DFT results

r2SCAN predicts that orthorhombic Ni<sub>3</sub>AgCuGa<sub>3</sub> (Pmm2, No. 25) has a largest Ga–ligand distance in the first coordination shell of 2.835 Å.